DFT results

r2SCAN meta-GGA predicts that La2Ni4GeP3 (P4mm) has a total spin moment of 0.00 μB per formula unit.

r2SCAN meta-GGA gives CrN3Ti2 (C2/m) a total spin moment per formula unit of 0.00 μB.

r2SCAN meta-GGA predicts that MnO6ReSr2 (Fm-3m) (remark: doubtful) has a total spin moment of 2.82 μB/formula unit.

r2SCAN meta-GGA gives BGa3N4 (P1) a total magnetic moment of 0.00 μB per formula unit.

HSE06 hybrid DFT gives CuInSSe (Cc) a total magnetic moment of 0.00 μB per formula unit.

r2SCAN meta-GGA gives AuO3Ta (C2/m) a magnetic moment of 0.00 μB per formula unit.

rev-vdW-DF2 gives AlCl6Cr (R3) a net moment of 3.00 μB/formula unit.

r²SCAN+rVV10 gives AgK3O (Pm-3m) a net moment of 0.00 μB/formula unit.

r2SCAN meta-GGA gives YCoGe2 (Cmcm) a net moment of 0.00 μB/formula unit.

r²SCAN+U gives MnNiO3 (P-31c) a total spin moment of 0.00 μB/formula unit.

r²SCAN+rVV10 gives AsBaBiCd (I4/mmm) a total magnetic moment per formula unit of 0.00 μB.

r2SCAN meta-GGA predicts that Ta2NbMo3Co15Pt3 (P1) (remark: another spin order may be lower) has a net magnetic moment of 11.85 μB per formula unit.

r2SCAN meta-GGA gives Li3CeBi2 (C2/m) (remark: another spin order may be lower) a total magnetic moment of 1.00 μB/formula unit.

DFT-LDA gives S6SnTaV (P312) (remark: another spin order may be lower) a total magnetic moment of 0.84 μB per formula unit.

r2SCAN meta-GGA predicts that AlB2-type gadolinium diboride has a magnetic moment of 7.39 μB/formula unit.

r²SCAN+rVV10 predicts that AIS (R-3m) has a magnetic moment of 0.00 μB per formula unit.